Computed values

LDA predicts that ordered Ge₀.₂Si₀.₈C (space group R3m, No. 160) has a cell volume (hexagonal axes, 30 atoms) of 335.1 Å³.

HSE06 gives Mn₂RuSi (space group F-43m, No. 216) a cell volume of 218.3 Å³ and a number of formula units Z of 4.

r2SCAN gives Mo₂TaTi (space group C2/m, No. 12) a cell volume (8 atoms) of 130.3 Å³ and a volume per atom of 16.29 Å³.

PET-OMat-S (machine-learned potential) gives Pd2Ag2Sn3 (space group Amm2) a cell volume (Z = 2) of 297.0 Å³.

vdW-DF3-opt2 predicts that PtS₃SeTa (space group P3m1, No. 156) has a cell volume (Z = 1) of 118.5 Å³.

PBE+D3(BJ) predicts that CdI2-type H₂O₂Zn has a cell volume (5 atoms) of 40.79 Å³.

PBE predicts that NiV (space group P4/mmm, No. 123) has a cell volume of 23.80 Å³ and a number of formula units Z of 1.

PBEsol predicts that Ag6SbNbS8 (space group P-4m2) has a cell volume (Z = 1) of 453.6 Å³ and a volume per atom of 28.35 Å³.

r2SCAN+rVV10 predicts that As₂Sn₃Te (space group P-3m1, No. 164) has a cell volume (Z = 1) of 155.0 Å³.

HSE12 predicts that Ti2GeO (space group R3m) has a cell volume (hexagonal axes, Z = 3) of 150.0 Å³ and a volume per atom of 12.50 Å³.

RPBE gives PtPdSnSi (space group Pmc21) a cell volume of 147.7 Å³, a number of atoms in the cell of 8 and a volume per atom of 18.47 Å³.

r2SCAN predicts that Ni3Ga4Si3 (space group Im-3m) has a cell volume (40 atoms) of 558.8 Å³.

r2SCAN gives AlLaZn (space group Ima2, No. 46) a cell volume of 276.9 Å³, a number of atoms in the cell of 12 and a volume per atom of 23.08 Å³.

PBE predicts that LuIr5 (space group F-43m) has a cell volume (24 atoms) of 399.4 Å³ and a volume per atom of 16.64 Å³.

r2SCAN predicts that C₃Zr₄ (space group C2/c, No. 15) has a cell volume (28 atoms) of 420.8 Å³.

r2SCAN+rVV10 gives Sb₂SiY₄ (space group I-42d, No. 122) a cell volume (28 atoms) of 742.6 Å³ and a volume per atom of 26.52 Å³.